When In3BSb4 [P4/mmm] is calculated with MS-B86bl, the unit cell volume is 209.6 Å³ and the number of atoms in the cell is 8. When potassium lutetium sulfide [R-3m] is calculated with PET-MAD-S 1.6 (machine-learned potential), the unit-cell volume (hexagonal axes, 12 atoms) is 294.3 Å³ and the volume per atom is 24.53 Å³.